{"compound": "FeNiLi2", "space_group": "P4mm", "method": "DFT-r2SCAN", "total magnetic moment per atom [μB/atom]": 0.8}
{"compound": "orthorhombic Y2Co3Ga4", "space_group": "Fmmm, #69", "method": "DFT-r2SCAN", "total magnetic moment per atom [μB/atom]": 0.1}
{"compound": "orthorhombic SrBiF5", "space_group": "Pbcm, #57", "method": "DFT-HSE06", "theoretical minimum direct band gap [eV]": 6.92, "theoretical SOC-corrected band gap [eV]": 6.28, "theoretical minimum direct band gap with spin-orbit coupling [eV]": 6.31}
{"compound": "C7H6MnN4O2", "space_group": "P21/c", "method": "r2SCAN+rVV10", "E_f [eV atom⁻¹]": -0.3}
{"compound": "monoclinic RhTe2 (rhodium ditelluride)", "space_group": "C2/m, #12", "method": "DFT-r2SCAN", "average partial charge on rhodium by Bader partitioning [e]": -0.19, "average partial charge on tellurium by Bader partitioning [e]": 0.10}
{"compound": "trigonal LaCoTeO6", "space_group": "P312, #149", "system": "at 600 K", "method": "r2SCAN+U", "median mean free path Λ of thermal energy carriers [nm]": 12, "thermal-conductivity-weighted median phonon group velocity [km/s]": 2.8, "median relaxation time of heat-carrying phonons [ps]": 4.5}
{"compound": "monoclinic BaWN3", "space_group": "C2/m, #12", "system": "hole transport", "method": "HSE06 with spin–orbit coupling", "Seebeck coefficient S at T = 600 K and doping concentration 1e+18 cm⁻³ [μV K⁻¹]": 791, "Seebeck coefficient S at T = 600 K and doping concentration 1e+19 cm⁻³ [μV K⁻¹]": 593, "Seebeck coefficient S at T = 600 K and doping concentration 1e+20 cm⁻³ [μV K⁻¹]": 396, "Seebeck coefficient S at T = 600 K and doping concentration 1e+21 cm⁻³ [μV K⁻¹]": 203}
{"compound": "tetragonal Ti2Fe2Co2SnGe", "space_group": "P-4m2, #115", "system": "double counting: fixed, bands: pbesol, kelvin: 600", "method": "PBEsol+DMFT at 600 K with a fixed double counting, paramagnetic", "paramagnetic DMFT band gap [eV]": 0.0, "m*/m_band (DMFT)": 2.09, "electronic specific heat coefficient γ per formula unit from dynamical mean-field theory [mJ/(mol K²)]": 60.0, "largest long-lived local moment along one axis in paramagnetic DMFT [μB]": 0.74, "largest equal-time local moment ⟨m_z²⟩^(1/2) from dynamical mean-field theory (DMFT) [μB]": 1.80}
{"compound": "columbite-type magnesium metavanadate", "system": "one magnesium and one vanadium atom with their lattice sites swapped, charge: 0", "method": "DFT-r2SCAN", "total energy change on exchanging the positions of two nearby atoms [eV]": 1.76}
{"compound": "La2Ni3Cu", "space_group": "Fmmm", "method": "DFT-r2SCAN", "remark": "metallic, and in good metals electrons carry most of the heat", "bulk-to-shear modulus ratio": 4.03, "compressional wave velocity [km/s]": 3.96, "S-wave velocity V_S [km/s]": 1.71, "mean sound velocity v_m [km/s]": 1.93, "Debye temperature [K]": 214, "amorphous limit of the lattice thermal conductivity [W/(m·K)]": 0.57}
{"compound": "monoclinic Cu2HgGeSeS3", "space_group": "Cm, #8", "method": "DFT-r2SCAN", "average electron effective mass [m_0]": 0.09}
{"compound": "tetragonal Zr2Ni2GeSb", "space_group": "I-42d, #122", "method": "SevenNet-l3i5 (machine-learned potential)", "cell volume per atom [A^3/atom]": 19}